Simulation summary

According to r²SCAN, CsTe₂O₆ [R3̄m, No. 166] has a root-mean-square displacement of Cs along one axis at 298 K of 0.143 Å, a root-mean-square displacement of Te along one axis at 298 K of 0.060 Å and a root-mean-square displacement of O along one axis at 298 K of 0.097 Å.

According to r²SCAN, SmPS [Pnma, No. 62] has a root-mean-square displacement of Sm along one axis at 298 K of 0.074 Å, a root-mean-square displacement of P along one axis at 298 K of 0.083 Å and a root-mean-square displacement of S along one axis at 298 K of 0.077 Å.